First-principles data

formula; space group; theory; absorption cross section per particle volume (C_abs/V) for a small sphere immersed in water, 400 to 700 nm [μm²/μm³]; absorption cross section per particle volume (C_abs/V) for a small sphere immersed in water, 700 to 1350 nm [μm²/μm³]
Sr2AgIn; Fm-3m; DFT-r2SCAN; 29; 13
hexagonal HoCuIn; P-62m; DFT-r2SCAN; 17; 4.9
rhombohedral ordered HgTe0.75S0.25; R3m; r²SCAN+rVV10; 13; 2.8
MgRh2B; Pmma; DFT-r2SCAN; 19; 6.9